According to GGA-PBEsol, CuCoLaCa (C2, monoclinic) has a density of states within about 0.4 eV of the Fermi level of 0.754 states/eV per atom.
According to HSE06, Zr_{Al}-Zn_{Al} in α-Al2O3 has a transition level above valence band (+2/+1) of 0.12 eV, a transition level below conduction band (+2/+1) of 7.99 eV, a transition level above valence band (+1/0) of 0.57 eV, a transition level below conduction band (+1/0) of 7.53 eV, a transition level above valence band (0/-1) of 6.63 eV and a transition level below conduction band (0/-1) of 1.48 eV.